Simulation summary

formula	space group	method	result
CoNiRbCl6	P312	r²SCAN+U+rVV10	average Bader volume of Rb 28.2 Å³; average Bader volume of Ni 10.0 Å³; average Bader volume of Co 8.7 Å³; average Bader volume of Cl 27.7 Å³
Y3SbSe2	Immm	r²SCAN+rVV10	average Bader volume of Y 16.4 Å³; average Bader volume of Sb 39.6 Å³; average Bader volume of Se 32.5 Å³
SnAu3Ba	P4/nmm	r2SCAN meta-GGA	average Bader volume of Ba 27.0 Å³; average Bader volume of Au 26.6 Å³; average Bader volume of Sn 22.0 Å³
C22H28I4N4O2PtS2	P-1	r²SCAN+rVV10	average Bader volume of N 13.4 Å³; average Bader volume of H 6.3 Å³; average Bader volume of Pt 25.0 Å³; average Bader volume of C 9.6 Å³; average Bader volume of O 17.9 Å³; average Bader volume of S 24.5 Å³
Ca2MgB2O6	C2/m	r2SCAN meta-GGA	average Bader volume of Ca 11.5 Å³; average Bader volume of Mg 4.5 Å³; average Bader volume of B 1.5 Å³; average Bader volume of O 13.9 Å³
In3Pd4Y	P4/mmm	r2SCAN meta-GGA	average Bader volume of Y 14.1 Å³; average Bader volume of Pd 20.1 Å³; average Bader volume of In 17.6 Å³
SnHfRa2O6	Fm-3m	r2SCAN meta-GGA	average Bader volume of Ra 24.1 Å³; average Bader volume of Hf 9.9 Å³; average Bader volume of Sn 9.9 Å³; average Bader volume of O 13.3 Å³
InCu2Y	Pmma	r2SCAN meta-GGA	average Bader volume of Y 16.6 Å³; average Bader volume of Cu 15.2 Å³; average Bader volume of In 27.5 Å³
LaAu3Si2	C2/m	r2SCAN meta-GGA	average Bader volume of La 21.2 Å³; average Bader volume of Au 22.0 Å³; average Bader volume of Si 15.6 Å³
Al2BaO4	P212121	r2SCAN meta-GGA	average Bader volume of Ba 25.4 Å³; average Bader volume of Al 3.5 Å³; average Bader volume of O 17.8 Å³
Fe4CoZnO8	R3m	r²SCAN+U	average Bader volume of Zn 8.4 Å³; average Bader volume of Co 11.0 Å³; average Bader volume of Fe 8.0 Å³; average Bader volume of O 12.3 Å³